Calculated properties

LaIrAl4Si2 (space group P4/mmm) was studied in r²SCAN, where its volume per atom equals 18.3 Å3/atom.

A vacant Te site in ZnIn2TeSe3 (space group P1) (in the growth environment that most promotes this defect) was studied in r²SCAN+rVV10 with HSE06 band edges, where its formation energy at the VBM for charge state +2 equals 1.10 eV, its formation energy at the VBM for charge state +1 equals 1.68 eV, its formation energy at the VBM for charge state 0 equals 1.55 eV, its formation energy at the VBM for charge state -1 equals 3.28 eV, its formation energy at the VBM for charge state -2 equals 4.94 eV and its formation energy at the VBM for charge state -3 equals 7.48 eV.

Nb6Mn5Ru (space group Immm) was studied in r²SCAN, where its average imaginary part of the interband relative permittivity (800–2500 nm) equals 22.

Within r²SCAN, ThCd2Pb (space group P4/mmm) is found to have a thorium electric field gradient (V_zz) of 4.80 ×10²¹ V/m², a η_Q(Th) of 0.00, a size of the Th NMR quadrupolar coupling C_Q of 361 MHz, a frequency of the uppermost Th NQR line of 108 MHz, a cadmium electric field gradient (V_zz) of 7.04 ×10²¹ V/m² and a η_Q(Cd) of 0.57.

Within r²SCAN + spin-orbit coupling, holes in Dy2CdGe2 (space group P4/mbm) (remark: The undoped crystal's own electrons and holes change the coefficient by 10 μV/K or more up to 10²¹ per cm³ at 300 K, up to 10²¹ at 600 K and up to 10²¹ at 900 K, and the second set's often at heavier doping and lower temperature too. Those values hang on the overlap, and on giving electrons and holes the same relaxation time. r2SCAN can close a real gap. In the DFT code and without spin-orbit coupling, HSE06 gives these bands no gap) is found to have a S at carrier concentration 1e+18 cm⁻³ and T = 600 K of 2 uV/K, a S at carrier concentration 1e+19 cm⁻³ and T = 600 K of 2 uV/K, a S at carrier concentration 1e+20 cm⁻³ and T = 600 K of 2 uV/K and a S at carrier concentration 1e+21 cm⁻³ and T = 600 K of 2 uV/K.

Within r²SCAN, SrMg2Ga2N4 (space group Cm) is found to have a constant-volume specific heat (Cv, 298 K) of 0.515 kJ/(kg K).

Within r²SCAN, Ba2Pt2In (space group Immm) is found to have a C44 of 18.0 GPa, a C55 of 20.6 GPa and a C66 of 27.3 GPa.

Within r²SCAN, Pt3AgB (space group Imm2) is found to have an imaginary dielectric function ε_2 (interband only) at 0.5 eV of 12, an imaginary dielectric function ε_2 (interband only) at 0.75 eV of 37, an imaginary dielectric function ε_2 (interband only) at 1 eV of 38, an imaginary dielectric function ε_2 (interband only) at 1.25 eV of 32, an imaginary dielectric function ε_2 (interband only) at 1.5 eV of 27 and an imaginary dielectric function ε_2 (interband only) at 2 eV of 18.